First-principles data

We ran r2SCAN on orthorhombic Ga₆V₆Hf (Immm) and found that its convex hull distance ΔE_hull is 91 meV atom⁻¹, its cohesive energy (E_coh) is 4.23 eV atom⁻¹, its DOS(EF) is 0.55 per eV per atom, its band-structure Sommerfeld coefficient γ_band is 16.9 mJ/(mol K²), its ρ is 7.44 g/cm3 and its ΔHf (incl. SOC) is -0.278 eV atom⁻¹.